First-principles data

Compound & Symmetry & System & Functional & Change of net moment [μB] \\
\hline
BiNi$_{2}$BP$_{2}$O$_{10}$ & P2$_{1}$/m, monoclinic & neutral oxygen monovacancy, 4f site (0.43, 0.05, 0.18), under O-rich conditions & r²SCAN+U & 0.0 \\
Ag2Mo2O7 & P-1 & neutral Mo vacancy, site 2i at 0.33 0.32 0.75, Mo-rich & r2SCAN meta-GGA & 0.0 \\
Y$_{4}$C$_{7}$ & P2$_{1}$/c, monoclinic & neutral carbon monovacancy, 4e (0.41, 0.1, 0.64), C-rich environment & r2SCAN meta-GGA & 0.0 \\